{"compound": "Ag2HgSiTe4", "space_group": "I-42m", "method": "hybrid DFT (HSE06)", "volume [Å³/atom]": 32}
{"compound": "Ag2CO3", "space_group": "P21/m", "method": "DD-r2SCANH", "calculated smallest direct gap [eV]": 3.303}
{"compound": "RbTlCuBr4", "space_group": "P2_1", "method": "r2SCAN+U+rVV10", "field gradient Vzz (Rb) [×10²¹ V/m²]": -2.44, "field gradient's asymmetry (Rb)": 0.88, "quadrupole coupling size (Rb) [MHz]": 7.87, "highest NQR line (Rb) [MHz]": 4.41, "field gradient Vzz (Tl) [×10²¹ V/m²]": -4.33, "field gradient's asymmetry (Tl)": 0.44}
{"compound": "Ag2GeTe2S", "space_group": "Cmc2_1", "system": "N replacing Te (N_Te), at the defect's most favorable μ limit", "method": "r2SCAN+rVV10 with HSE06 band edges", "formation energy with Fermi level in mid gap [eV]": 3.10}
{"compound": "SnClBr", "space_group": "Pnma", "system": "neutral Cl self-interstitial (Cl_i), supercell of 24 atoms", "method": "hybrid DFT (HSE06)", "remark": "doubtful", "calculated widest gap near the Fermi level [eV]": 1.598, "net spin moment of the cell [μB]": 0.000, "largest spin moment on one atom [μB]": 0.000}
{"compound": "YCoF5", "space_group": "C2/c", "system": "T/K = 300", "method": "r2SCAN+U", "lattice thermal conductivity (a) [W/(m K)]": 3.7, "lattice thermal conductivity (b) [W/(m K)]": 2.1, "lattice thermal conductivity (c) [W/(m K)]": 2.7}
{"compound": "Pt9Cu3B5", "space_group": "P-62m", "system": "p-type conduction", "method": "HSE06 with spin–orbit coupling", "Seebeck coefficient at 900 K (doping 1e+18 per cm³) [μV/K]": -23, "Seebeck coefficient at 900 K (doping 1e+19 per cm³) [μV/K]": -23, "Seebeck coefficient at 900 K (doping 1e+20 per cm³) [μV/K]": -23, "Seebeck coefficient at 900 K (doping 1e+21 per cm³) [μV/K]": -21}
{"compound": "SrMgNiGa (11-20) surface", "space_group": "R3m", "system": "4.2 Å thick film", "method": "MS-PBEl", "work function [eV]": 3.2}
{"compound": "SrS2", "space_group": "I4/mcm", "method": "DFT (r2SCAN)", "bulk over shear modulus": 1.68, "longitudinal sound speed [km/s]": 5.20, "transverse sound speed [km/s]": 2.99, "mean sound speed [km/s]": 3.32, "Debye temperature [K]": 343, "minimum lattice thermal conductivity [W/(m K)]": 0.75}
{"compound": "InGa5PAs5", "space_group": "P3m1", "method": "DFT-PBEsol", "lowest optical phonon at the zone centre (negative if imaginary) [cm⁻¹]": 33.53, "mean lattice thermal conductivity at 300 K [W/(m K)]": 14.81, "lattice thermal conductivity across the c axis at 300 K [W/(m K)]": 17.26, "mean lattice thermal conductivity at 300 K with a single isotope of each element [W/(m K)]": 14.99}
{"compound": "MgBeS2", "space_group": "Pna2_1", "method": "DFT (r2SCAN)", "net moment [μB/atom]": 0.0}
{"compound": "Co3Pd2Ni3", "space_group": "R3m", "method": "PET-OMat-S (machine-learned potential)", "shear modulus (Hill average) [GPa]": 83.36, "Young's modulus (Hill average) [GPa]": 217.5, "elastic constant C11 [GPa]": 324.4, "elastic constant C12 [GPa]": 131.3, "elastic constant C13 [GPa]": 104.5, "elastic constant C33 [GPa]": 338.1}